Calculated properties

## PrMnB4 (Pbam)
r2SCAN results
shear elastic modulus: 159 GPa
Young modulus: 361 GPa
Poisson's ratio: 0.13
ρ: 6.19 g/cm^3
incompressibility K: 162 GPa
universal anisotropy index (5G_V/GR + KV/KR − 6): 0.18

## Ti4Co2Pt3 (P-3m1)
r2SCAN results
density of states at the Fermi energy: 0.50 per eV per atom

## Y3ThGe3 (R3c, #161)
r2SCAN results
bulk elastic modulus: 72 GPa

## Pnma Sn2S3(001)/R-3m GeSb2Te4(0001)
r²SCAN+rVV10 with HSE06 band edges results
valence band offset ΔEv (positive if lower in the substrate): -0.70 eV

## SrCu3Zr4O12 (Im-3, #204)
r²SCAN+U results
Néel temperature: 11 K
mean-field estimate of the ordering temperature: 14 K
Curie–Weiss temperature: -6.4 K
energy width of the spin-wave spectrum: 11 meV
largest spin-wave velocity: 3.2 km/s

## Ba2SrTi2O7(001) (I4/mmm, #139)
band alignment in G0W0 (on r²SCAN's bands) results
surface ionization energy (G0W0): 4.24 eV
surface electron affinity χ at the G_0W_0 level: 0.47 eV

## BaIrB (P4/nmm, #129)
r²SCAN+rVV10 results
closest Ir–B contact distance: 2.13 Å
closest Ba–Ir contact distance: 3.38 Å

## Ga2SiF6 (Pnnm, #58)
r2SCAN results
ΔE_hull: 104 meV atom⁻¹
energy of cohesion: 4.37 eV/atom
ρ: 3.05 g/cm^3

## InGaN2 (Pmc21)
r2SCAN results
per-axis rms displacement of In atoms from equilibrium at 0 K: 0.033 Å
per-axis rms displacement of Ga atoms from equilibrium at 0 K: 0.036 Å
per-axis rms displacement of N atoms from equilibrium at 0 K: 0.051 Å

## Rb3Y3PuO8 (R-3m)
HSE06 results
calculated band gap: 3.3 eV

## Hf3O3N2 (Cmcm), Cr on Hf's site, site 8f at 0 0.14 0.56
HSE06 results
(−1/−2) thermodynamic transition level above the valence band edge: 3.43 eV
(−1/−2) thermodynamic transition level below the conduction band edge: 1.15 eV

## Cs2AuAs (Cmcm, #63), -1.5% (001) biaxial strain
PBEsol results
remark: without LO-TO splitting
highest-frequency Γ mode without LO–TO splitting: 207 1/cm

## AcMgAl3 (I-4m2, #119)
r2SCAN results
magnetization M: 0.0 μB/atom

## Au3In2GaO6 (C2/m, #12)
PBEsol results
lowest ω_opt(Γ) (< 0 if imaginary): 49.40 1/cm

## Ir3Sn2Bi(10-11) (P-62m, #189)
r2SCAN results
electron work function: 4.7 eV

## BaCu2O2 (I41/amd), interstitial H
r²SCAN with HSE06 band edges results
zero-phonon line energy E_ZPL for capture of a hole by the defect with charge 0: 1.72 eV
relaxation energy for hole capture in charge state 0: 0.94 eV
Eem (radiative h⁺ capture, initial charge 0): 0.78 eV
PL band width W(300 K) for hole capture by the 0 state: 0.55 eV

## CSi3 (R3m, #160)
LDA results
atomic volume: 14 A^3/atom

## Ti4GaGeN2 (P-6m2, #187)
r²SCAN+D3(BJ)-ATM results
ΔEf: -1.4 eV/atom

## Hf2Ni6Al (P-3m1)
r2SCAN results
magnitude of CQ(Ni): 8.89 MHz
position of the highest-frequency peak in the nickel NQR spectrum: 4.65 MHz
principal component of the electric field gradient at the aluminum site: -2.06 ×10²¹ V/m²
EFG asymmetry (Al): 0.00
magnitude of CQ(Al): 7.29 MHz
position of the highest-frequency peak in the aluminum NQR spectrum: 2.19 MHz

## Li2BaMg2SiTe2 (R-3m, #166)
r2SCAN results
atomic volume: 27 A^3/atom

## amorphous Zr18.18Al18.18O63.64, point defect C_i
HSE06 results
remark: this method missed its lab check; a learned potential made the glass; only 3 of 6 sites gave a value
σ of the vertical level E − EV over sites, q = +3 → +2: 0.60 eV
σ of the vertical level E − EV over sites, q = 0 → -1: 0.12 eV

## Fe4O5 (Cmcm, #63)
HSEsol results
aggregate shear modulus: 89.4 GPa
aggregate Young's modulus: 235 GPa
Poisson's ratio of a randomly oriented polycrystal: 0.314
elastic modulus C11: 377 GPa
elastic modulus C12: 138 GPa
elastic modulus C13: 130 GPa

## Cu3TeS3Cl (R3m, #160)
r2SCAN results
remark: signs depend on the cell's orientation
e15: 0.12 C/m²
e22: 0.08 C/m²
e31: 0.04 C/m²
e33: 0.14 C/m²

## CuIn3Se5 (P1, #1)
Slack's formula on r²SCAN's elastic constants results
phonon thermal conductivity at room temperature (Slack model): 1.9 W m-1 K-1

## RbNiSbF6 (P3)
r²SCAN+U results
magnetization M: 0.2 μB/atom

## AuSnAs (P3m1, #156)
rMS-RPBEl results
atomic volume: 22 A^3/atom

## CaMgIn2 (Fm-3m, #225), temperature: 300 K
r2SCAN results
remark: metallic, and in good metals electrons carry most of the heat; the lattice part leaves out scattering by electrons, so may be too high
κph: 1.4 W m-1 K-1
isotopically pure lattice thermal conductivity: 1.4 W m-1 K-1
lattice contribution to the thermal conductivity with 100 nm grains: 1.2 W m-1 K-1
lattice thermal diffusivity: 0.89 mm²/s
isochoric heat capacity per unit volume: 1.59 MJ/(m³ K)
heat-capacity-weighted relative anharmonic linewidth (% of phonon frequency): 3.7

## film of P63/mmc Na3As(0001) on P-3m1 CaCd2As2(0001)
r²SCAN+rVV10 results
work of separation (WoS): 0.83 J m-2
shortest interatomic distance across the interface: 2.79 Å
interface dipole: -2.02 eV

## NaCaAsO4 (Pnma, #62), temperature: 600 K
r2SCAN results
cubic anharmonic force as a percentage of the harmonic force at classical thermal displacements: 23
100 × τ_4ph⁻¹/τ_total⁻¹ for heat-carrying modes: 14
coherences' conductivity κC as a percentage of total lattice thermal conductivity: 26

## ZnSc2VO6 (P1)
r²SCAN+U results
magnitude of CQ(V): 7.88 MHz
position of the highest-frequency peak in the vanadium NQR spectrum: 1.68 MHz

## Al2S3 (Cc, #9)
r2SCAN results
vibrational contribution to the free energy at 50 K: 53 meV atom⁻¹
vibrational contribution to the free energy at 100 K: 51 meV atom⁻¹
vibrational contribution to the free energy at 200 K: 39 meV atom⁻¹
vibrational contribution to the free energy at 298 K: 19 meV atom⁻¹
vibrational contribution to the free energy at 600 K: -82 meV atom⁻¹
vibrational contribution to the free energy at 1000 K: -273 meV atom⁻¹

## NiGaCrO4 (P4122)
r²SCAN+U and HSE06 results
ε(0): 9